Formula & Space group & Case & Method & Remark & Result \\
\hline
NaAgAs2O6 & C2/c & - & r2SCAN & - & electron effective mass m* 0.45 m0 \\
Co2Rh3 & C2/m & - & r2SCAN & - & ε2^inter(3 eV) 17; ε2^inter(5 eV) 5.2 \\
wurtzite aluminum nitride & - & Li substitutional on Al (Li_Al) & r2SCAN & - & (+/0) CTL above the VBM 0.08 eV; (0/-) CTL above the VBM 0.63 eV; (-/2-) CTL above the VBM 1.35 eV \\
tetragonal silver monoxide & - & - & r2SCAN + spin-orbit coupling & The undoped crystal's own electrons and holes change the coefficient by 10 μV/K or more up to 10¹⁹ per cm³ at 300 K, up to 10²⁰ at 600 K and up to 10²¹ at 900 K, and the second set's often at heavier doping and lower temperature too. Those values, of which some even have their sign reversed, hang on the gap, and on giving electrons and holes the same relaxation time. r2SCAN usually makes a gap too narrow. HSE06 gives these bands a gap of 0.89 eV & intrinsic conductivity normalised by the relaxation time τ at 300 K 0.096 ×10¹⁸ per Ω m s; intrinsic conductivity normalised by the relaxation time τ at 600 K 2.2 ×10¹⁸ per Ω m s; intrinsic conductivity normalised by the relaxation time τ at 900 K 7.2 ×10¹⁸ per Ω m s \\
CaS5Sr4 & I4/mmm & for T = 600 K & r2SCAN+rVV10 & - & lattice thermal conductivity along the a axis 4.6 W m-1 K-1; lattice thermal conductivity along the b axis 4.6 W m-1 K-1; κL along c 3.4 W m-1 K-1 \\
H2SSr2 & P-3m1 & - & WC & - & theoretical bandgap energy 1.79 eV \\
As2BaSn2 & R-3m & start: HSE06 & G₀W₀@HSE06 with spin-orbit coupling & - & class margin from G₀W₀ quasiparticle energies 0.08 eV; E_inv (G0W0, negative for inverted bands) 0.08 eV \\
C2I4O2Pt2 & C2/c & - & GW (G₀W₀@r2SCAN) & - & theoretical smallest direct gap 3.384 eV \\
In4LaPt2Sr & Amm2 & - & r2SCAN & - & Sr 4d partial density of states at the Fermi level per eV per Sr atom 0.43; La 5d partial density of states at the Fermi level per eV per La atom 1.01; La 4f partial density of states at the Fermi level per eV per La atom 0.082; Pt 5d partial density of states at the Fermi level per eV per Pt atom 0.18; In 5s partial density of states at the Fermi level per eV per In atom 0.070; In 5p partial density of states at the Fermi level per eV per In atom 0.51 \\
FeNi4Ru & P-1 & - & r2SCAN & - & worst-axis resistivity scaling figure of merit ρ0 × λ 16.3 ×10⁻¹⁶ Ω m²; transport spin polarization Pt 40 % \\
BaO7Si2Zn2 & Cmcm & Zn-on-Ba antisite (Zn_Ba), at the defect's most favorable μ limit & r2SCAN with HSE06 band edges & - & defect formation energy E^f for a mid-gap Fermi level 1.68 eV \\
Ba2O6TeTi & R3 & - & r2SCAN & - & energy above the ground-state hull 102 meV/atom; cohesive energy Ec 5.46 eV/atom; volumetric mass density 5.97 g/cc; spin-orbit-corrected formation energy per atom -2.644 eV/atom \\
BaLaGa3O7 & Cmm2 & - & r2SCAN & - & highest longitudinal piezoelectric constant e 0.56 C/m²; highest longitudinal piezoelectric charge constant d 7.1 pC/N; largest piezoelectric shear constant d 15.9 pC/N; unsigned hydrostatic piezo coefficient dh 2.4 pC/N; longitudinal g_max 66.1 mV m/N; max. thickness-mode k² 2.1 % \\
CuScYZn & F-43m & - & r2SCAN & - & Sc–Cu nearest-neighbor distance 2.95 angstrom; Sc–Zn nearest-neighbor distance 2.95 angstrom; Y–Cu nearest-neighbor distance 2.95 angstrom \\
Al4Ba3Cu4 & I-43m & - & r2SCAN & - & wavelength of the dip in R(λ) 440 nm; R at the reflectance dip 48 % \\
AgCu7 & Fm-3m & silver 3d core state, reference: silver, in space group 225 & r2SCAN & - & binding energy relative to the Fermi level 368.68 eV; BE shift 0.38 eV; initial-state shift 0.57 eV; BE shift due to core-hole screening -0.19 eV \\
FeIr4Ti5 & P4/mmm & - & r2SCAN & - & CIELAB lightness 79; CIE a* -1; CIELAB b* 2; CIELAB chroma C* 2 \\
AuCaMgSi2 & I-4m2 & - & HSE06 & - & softest optical mode frequency at q = 0 (negative if unstable) 98.46 cm⁻¹ \\
O9Rb2Si4(10-10) surface & P63/m & - & r2SCAN & - & VBM depth below vacuum 5.81 eV \\
SSc2Se2 & C2/m & - & r2SCAN & - & enthalpy of formation -1.98 eV/atom \\
Ta3VW4 & P4/mmm & - & r2SCAN & - & shear modulus 65.8 GPa; Young's modulus E 182 GPa; Poisson ratio 0.38; volumetric mass density 17 g/cc; bulk modulus B 256 GPa; universal anisotropy index (5G_V/GR + KV/KR − 6) 0.28 \\
AsNi2Se3 & P-3m1 & - & r2SCAN+rVV10 & - & arsenic electric field gradient (Vzz) 13.0 ×10²¹ V/m²; asymmetry parameter η of the As EFG tensor 0.00; As quadrupolar coupling magnitude 98.0 MHz; highest zero-field quadrupole resonance frequency of the As nuclei 49.0 MHz; selenium electric field gradient (Vzz) 4.79 ×10²¹ V/m²; asymmetry parameter η of the Se EFG tensor 0.11 \\
Ta5C2N3 & P-6m2 & neutral N interstitial, 40-atom cell & PBEsol & - & near-Fermi-level density of states (DOS, window half-width ≈ 0.4 eV) 0.274 states/eV per atom \\
Au2NiSn4 & R-3m & - & r2SCAN & - & mean atomic volume 22.0 Å³ per atom \\
TiGe2(111) [Fddd] on a MoTe2(0001) [P63/mmc] substrate & - & - & r2SCAN+rVV10 & this method failed a lab check: work of separation & ideal work of separation 0.39 J m⁻² \\
Br5Cs2NbS & I4mm & - & r2SCAN+rVV10 shifted to the HSE06 gap & - & static index of refraction (electronic only) 2.07; high-frequency dielectric constant ε∞ 4.28; 589 nm refractive index 2.21; long-wavelength birefringence 0.090; birefringence Δn at 589 nm 0.094; E_onset (direct absorption, α = 1/μm) 2.77 eV \\
LaPdZn6 & P4/mmm & - & r2SCAN & - & unscreened free-carrier plasma energy ħω_p 4.89 eV; lowest unscreened intraband plasma energy over electric-field directions 4.40 eV; energy of the lowest-lying plasmon 11.83 eV; plasmonic figure of merit −ε′/ε″ at 633 nm 0.88; fraction of incident sunlight absorbed by an opaque specimen 27 %; visible transmittance T_vis at a film thickness of 10 nm 26 % \\
LaIn2AlS6 & C2/c & - & r2SCAN+rVV10 & - & energy above the ground-state hull 106 meV/atom; cohesive energy Ec 4.42 eV/atom; volumetric mass density 3.91 g/cc \\
monoclinic strontium orthosilicate & - & interstitial Sr (Sr_i) & HSE06 & further charges may be stable & (2+/+) CTL above the VBM 5.29 eV; (2+/+) CTL below the CBM 1.04 eV; (+/0) CTL above the VBM 5.71 eV; (+/0) CTL below the CBM 0.63 eV \\
Cl8CsIn2Li & R-3 & - & r2SCAN+rVV10 & - & occupation n_5p per Cs atom 6.0; occupied Cs 5p band center relative to the valence band maximum -5.68 eV; occupation n_5s per In atom 0.8; occupied In 5s band center relative to the valence band maximum -5.88 eV; occupation n_5p per In atom 1.4; occupation n_3p per Cl atom 5.5 \\
Cs2EuO12P4 & I-4 & - & r2SCAN & - & spacing between the uppermost valence band and the next one of like spin 0.02 eV \\
Ba2HO6Os & Cm & - & r2SCAN & - & highest spin moment in any atom-centred sphere 0.35 μB \\